LiFe2Ga2RhO8 (space group P4_32_12), temperature: 300, grain: 50
functional: r²SCAN+U
Γ_4ph/Γ_total of heat-carrying phonons at 300 K (r2SCAN+U, BTE): 3.2 %
MFP above which phonons contribute half of κ_L at 300 K from the Boltzmann transport equation with r²SCAN+U: 213.6 nm
ratio of polycrystalline (50 nm grains) to single-crystal lattice thermal conductivity at 300 K in r2SCAN+U: 24 %